Simulation summary

When a copper vacancy in monoclinic HgCu2SiTe2S2 (space group #5) is calculated with r²SCAN with HSE06 band edges, the charge-state transition level (-1/0) referenced to the VBM is 0.02 eV and the charge-state transition level (-1/0) under the CBM is 0.99 eV.
When rhombohedral SnRb2Te3O12 (space group #166) is calculated with r²SCAN+SOC, the spin-splitting energy ΔE (VB) is 0.00 meV, the valence-band linear Rashba/Dresselhaus spin-splitting coefficient is 0.00 eV Å, the conduction band spin-splitting energy is 0.00 meV and the conduction-band spin-splitting coefficient α is 0.00 eV Å.
We ran r²SCAN+rVV10 on P63/mmc Ti(0001) on Fm-3m K2O(111) and found that its shortest distance across the interface is 3.57 angstrom and its interfacial dipole shift is 2.59 eV.
When rhombohedral B3N2As (space group #155) is calculated with GFN1-xTB (tight binding) (remark: doubtful: it relaxed to a cell whose proportions differ from the given one's by over 8%), the lowest optical phonon frequency at Γ (imaginary shown as negative) is 31.43 cm^-1.
We ran r²SCAN+U on rhombohedral MgCrTiP3O12 (space group #161) and found that its energy above hull (E_hull) is 4 meV per atom and its mass density is 3.17 g/cm^3.
When monoclinic sodium beryllium fluoroborate (space group #5) is calculated with r²SCAN shifted to the HSE06 gap, the E_onset (direct absorption, α = 1/μm) is 8.64 eV, the calculated absorption onset energy minus bandgap is 0.66 eV, the E_onset (direct absorption, α = 10/μm) is 9.74 eV, the α at 589 nm (direct transitions only) is 0.00 per μm and the ideal solar cell efficiency for a 0.5 μm thick absorber with direct absorption only is 0.0 %.
When the (001) monoclinic Sc4AsTe4 surface (space group #12) (outermost layer Te, subsurface Sc and Te) is calculated with r²SCAN+rVV10, the perpendicular relaxation of the outermost tellurium atoms away from the slab's central plane is 0.04 angstrom.
We ran r²SCAN on monoclinic Al3Ga2Sc2 (space group #12) and found that its first-neighbor distance r(Ga–Ga) is 2.43 angstrom, its shortest Ga–Al bond length is 2.57 angstrom and its shortest Sc–Ga bond length is 2.80 angstrom.
We ran r²SCAN+rVV10 and r²SCAN on rhombohedral In4CdP4Se (space group #160) and found that its frequency of the strongest IR mode is 301 cm^-1, its highest infrared intensity among the vibrational modes is 1336 km/mol, its total infrared absorption intensity is 3426 km/mol and its highest LO frequency of the IR-active modes is 339 cm^-1.
When orthorhombic VMnCl4 (space group #74) is calculated with r²SCAN+U, the energy above hull (E_hull) is 1 meV per atom and the mass density is 2.95 g/cm^3.
We ran r²SCAN on rhombohedral WV4C4N (space group #166) and found that its DOS near EF (about ±0.2 eV) is 0.501 states/eV per atom, its Hill shear modulus is 204.4 GPa, its Young's modulus E in the Hill approximation is 508.0 GPa, its C11 is 615.0 GPa, its C12 is 169.2 GPa and its C13 is 202.9 GPa.
When monoclinic thallium tetrachlorozincate (space group #11) is calculated with r²SCAN+rVV10 shifted to the HSE06 gap, the static refractive index n(0) is 1.96, the electronic part of the relative permittivity (εel) is 3.85, the refractive index at 589 nm is 2.02, the long-wavelength refractive-index anisotropy is 0.062, the birefringence at 589 nm is 0.068 and the Abbe number (νd) is 25.
When orthorhombic UO2(NO3)2·6H2O (space group #36) is calculated with HSE06, the calculated smallest direct gap is 4.82 eV, the calculated electronic band gap Eg with SOC included is 4.61 eV and the calculated direct band gap with SOC is 4.61 eV.
We ran r²SCAN on triclinic NaC10NF14 (space group #2) and found that its formation energy per atom is -1.2 eV atom⁻¹.
We ran r²SCAN on tetragonal Co5Zr4Mg (space group #123) and found that its average Bader volume per Mg atom is 5.9 Å3, its average Bader volume per Zr atom is 14.3 Å3 and its average Bader volume per Co atom is 19.7 Å3.
We ran GGA-PBEsol on trigonal Ga6N3PAs2 (space group #157) and found that its lowest optical phonon frequency at Γ (imaginary shown as negative) is 76.23 cm^-1.